## K$_{2}$NaAs (P6$_{3}$/mmc, hexagonal)
r2SCAN+rVV10 results
energy above the convex hull: 0.0 meV per atom
cohesive energy: 2.03 eV/atom
crystallographic density D$_{x}$: 2.31 g/cm³

## YBiFe6(BO3)8 (P2)
r2SCAN+U results
energy above the convex hull: 15 meV per atom
crystallographic density D$_{x}$: 4.55 g/cm³
formation energy with SOC: -2.314 eV/atom

## NH4NaPO3F·H2O (Pc)
r2SCAN+rVV10 results
energy above the convex hull: 18 meV per atom
cohesive energy: 4.07 eV/atom
crystallographic density D$_{x}$: 2.02 g/cm³

## Cs$_{3}$NaRe$_{6}$(CN)$_{6}$S$_{8}$ (Pmna, orthorhombic)
r2SCAN results
energy above the convex hull: 22 meV per atom
cohesive energy: 5.43 eV/atom
crystallographic density D$_{x}$: 4.78 g/cm³
formation energy with SOC: -0.528 eV/atom

## Ba$_{4}$CeTh$_{3}$As$_{8}$ (R$\bar{3}$m, rhombohedral)
r2SCAN+rVV10 results
energy above the convex hull: 7 meV per atom
cohesive energy: 5.11 eV/atom
crystallographic density D$_{x}$: 6.56 g/cm³
formation energy with SOC: -1.565 eV/atom

## Na$_{2}$TiCl$_{6}$ (R$\bar{3}$, rhombohedral)
r2SCAN+rVV10 results
energy above the convex hull: 15 meV per atom
cohesive energy: 3.68 eV/atom
crystallographic density D$_{x}$: 2.38 g/cm³

## MnFeTi(PO$_{4}$)$_{3}$ (R3c, rhombohedral)
r2SCAN+U results
energy above the convex hull: 0.0 meV per atom
crystallographic density D$_{x}$: 3.31 g/cm³

## MnCl3 (C2/c)
r2SCAN+U+rVV10 results
energy above the convex hull: 0.0 meV per atom
crystallographic density D$_{x}$: 2.89 g/cm³

## LiZnI$_{3}$ (P$\bar{1}$, triclinic)
r2SCAN+rVV10 results
energy above the convex hull: 37 meV per atom
cohesive energy: 2.45 eV/atom
crystallographic density D$_{x}$: 4.22 g/cm³
formation energy with SOC: -0.898 eV/atom

## C$_{10}$H$_{8}$Cl$_{4}$CuN$_{2}$ (P$\bar{1}$, triclinic)
r2SCAN+rVV10 results
energy above the convex hull: 295 meV per atom
cohesive energy: 4.73 eV/atom
crystallographic density D$_{x}$: 1.93 g/cm³

## K$_{3}$As$_{2}$Br$_{6}$Cl$_{3}$ (P$\bar{3}$m1, trigonal)
r2SCAN+rVV10 results
energy above the convex hull: 6 meV per atom
cohesive energy: 2.81 eV/atom
crystallographic density D$_{x}$: 3.38 g/cm³

## RbAl(SeO3)(SeO4) (R-3m)
r2SCAN results
energy above the convex hull: 10 meV per atom
cohesive energy: 4.25 eV/atom
crystallographic density D$_{x}$: 3.80 g/cm³